Calculated properties

Calculations on BaGa2Te4 (P4/nbm) with r²SCAN+rVV10 yield a cell volume V (Z = 2) of 485.7 Å³ and a volume per atom of 34.69 Å³.
Calculations on Al₃As₄In (#25) with SevenNet-l3i5 (machine-learned potential) yield a cell volume V of 200.5 Å³ and a number of formula units Z of 1.
With DFT (r2SCAN), we obtain for HfHg₄Ti₂ (#107) a cell volume V of 275.0 Å³ and a number of formula units Z of 2.
Calculations on Pd₆SbSnTe (#107) with DFT (r2SCAN) yield a cell volume V of 337.9 Å³ and a number of atoms in the cell of 18.
Calculations on Tl6Sb5Bi (P-4m2) with SevenNet-0 (machine-learned potential) yield a cell volume V (Z = 1) of 476.1 Å³ and a volume per atom of 39.68 Å³.
With DFT (r2SCAN), we obtain for NbO₇Sc₂V (#8) a cell volume V (22 atoms) of 296.5 Å³.
Calculations on wurtzite cadmium(II) selenide (#186) with r²SCAN+rVV10 yield a cell volume V (4 atoms) of 113.7 Å³.
Calculations on AuPtZn (#107) with r²SCAN-L yield a cell volume V (6 atoms) of 94.55 Å³.